{"compound": "Zr2Ir3Sn2", "space_group": "R3m", "method": "DFT-r2SCAN", "mean Bader basin volume V_Bader of Zr [Å3]": 13.4, "mean Bader basin volume V_Bader of Ir [Å3]": 22.8, "mean Bader basin volume V_Bader of Sn [Å3]": 19.0}
{"compound": "Mn2(PO4)Cl", "space_group": "#33", "method": "r²SCAN+U", "mean Bader basin volume V_Bader of Mn [Å3]": 11.3, "mean Bader basin volume V_Bader of P [Å3]": 2.8, "mean Bader basin volume V_Bader of O [Å3]": 14.8, "mean Bader basin volume V_Bader of Cl [Å3]": 29.0}
{"compound": "Li2CdCl4", "space_group": "Imma", "method": "DFT-r2SCAN", "mean Bader basin volume V_Bader of Li [Å3]": 3.8, "mean Bader basin volume V_Bader of Cd [Å3]": 15.7, "mean Bader basin volume V_Bader of Cl [Å3]": 31.8}
{"compound": "Li2Sn5", "space_group": "#127", "method": "DFT-r2SCAN", "mean Bader basin volume V_Bader of Li [Å3]": 3.9, "mean Bader basin volume V_Bader of Sn [Å3]": 31.3}
{"compound": "weberite-type La3TaO7", "space_group": "#63", "method": "DFT-r2SCAN", "mean Bader basin volume V_Bader of La [Å3]": 18.5, "mean Bader basin volume V_Bader of Ta [Å3]": 9.2, "mean Bader basin volume V_Bader of O [Å3]": 14.7}
{"compound": "Ag3Zn2Ga6", "space_group": "#166", "method": "DFT-r2SCAN", "mean Bader basin volume V_Bader of Ag [Å3]": 18.2, "mean Bader basin volume V_Bader of Zn [Å3]": 15.1, "mean Bader basin volume V_Bader of Ga [Å3]": 16.6}
{"compound": "BaCeAg2Cl8", "space_group": "P-1", "method": "r²SCAN+rVV10", "mean Bader basin volume V_Bader of Ag [Å3]": 20.2, "mean Bader basin volume V_Bader of Ba [Å3]": 25.9, "mean Bader basin volume V_Bader of Ce [Å3]": 18.1, "mean Bader basin volume V_Bader of Cl [Å3]": 28.7}
{"compound": "Ca2PdSn2", "space_group": "P4/mbm", "method": "DFT-r2SCAN", "mean Bader basin volume V_Bader of Ca [Å3]": 15.3, "mean Bader basin volume V_Bader of Pd [Å3]": 29.7, "mean Bader basin volume V_Bader of Sn [Å3]": 33.6}
{"compound": "Sc3Au2Zn", "space_group": "#123", "method": "DFT-r2SCAN", "mean Bader basin volume V_Bader of Sc [Å3]": 11.4, "mean Bader basin volume V_Bader of Au [Å3]": 28.1, "mean Bader basin volume V_Bader of Zn [Å3]": 23.8}
{"compound": "Rb3Bi3NpS8", "space_group": "#166", "method": "r²SCAN+rVV10", "mean Bader basin volume V_Bader of Rb [Å3]": 28.2, "mean Bader basin volume V_Bader of Bi [Å3]": 22.2, "mean Bader basin volume V_Bader of Np [Å3]": 19.2, "mean Bader basin volume V_Bader of S [Å3]": 32.5}
{"compound": "AgPd3Te6", "space_group": "#146", "method": "r²SCAN+rVV10", "mean Bader basin volume V_Bader of Ag [Å3]": 20.1, "mean Bader basin volume V_Bader of Pd [Å3]": 18.5, "mean Bader basin volume V_Bader of Te [Å3]": 29.3}
{"compound": "C5H11Cl2N3", "space_group": "#4", "method": "r²SCAN+rVV10", "mean Bader basin volume V_Bader of C [Å3]": 9.0, "mean Bader basin volume V_Bader of H [Å3]": 4.5, "mean Bader basin volume V_Bader of N [Å3]": 13.3, "mean Bader basin volume V_Bader of Cl [Å3]": 35.1}